First-principles data

Crystal; Space group; Functional; Absorption of a small sphere in water (400 to 700 nm) [μm²/μm³]; Absorption of a small sphere in water (700 to 1350 nm) [μm²/μm³]
monoclinic rubidium mercury oxide (Rb4Hg2O); C2/m; r2SCAN meta-GGA; 27; 22